DFT results

DFT (r2SCAN) predicts that Sr$_4$ZnTi$_3$O$_{12}$ (strontium zinc titanium oxide) (No. 229) has a Zn 3d orbital occupancy per atom of 9.8, a centre of gravity of the occupied Zn 3d states with respect to the Fermi energy of -5.05 eV, a Ti 3d orbital occupancy per atom of 2.0, a centre of gravity of the occupied Ti 3d states with respect to the Fermi energy of -3.21 eV, an O 2p orbital occupancy per atom of 5.0 and a centre of gravity of the occupied O 2p states with respect to the Fermi energy of -2.12 eV. r²SCAN+rVV10 gives intermetallic NaLi$_2$PuBi$_2$ (No. 164) a Pu 6d orbital occupancy per atom of 2.1, a Pu 5f orbital occupancy per atom of 5.5, a centre of gravity of the occupied Pu 5f states with respect to the Fermi energy of -1.25 eV, a Bi 6s orbital occupancy per atom of 1.6, a centre of gravity of the occupied Bi 6s states with respect to the Fermi energy of -10.60 eV and a Bi 6p orbital occupancy per atom of 4.2. r²SCAN+rVV10 gives Rb3ThPu2Te6 (C2/m) a Rb 4p orbital occupancy per atom of 6.0, a centre of gravity of the occupied Rb 4p states with respect to the Fermi energy of -12.58 eV, a Th 6d orbital occupancy per atom of 2.4, a Th 5f orbital occupancy per atom of 0.6, a centre of gravity of the occupied Th 5f states with respect to the Fermi energy of -2.53 eV and a Pu 6d orbital occupancy per atom of 1.8. DFT (r2SCAN) gives intermetallic Ba$_2$AuZn (No. 38) a Ba 5p orbital occupancy per atom of 6.0, a centre of gravity of the occupied Ba 5p states with respect to the Fermi energy of -14.38 eV, an Au 5d orbital occupancy per atom of 9.8, a centre of gravity of the occupied Au 5d states with respect to the Fermi energy of -4.64 eV, a Zn 3d orbital occupancy per atom of 10 and a centre of gravity of the occupied Zn 3d states with respect to the Fermi energy of -7.45 eV.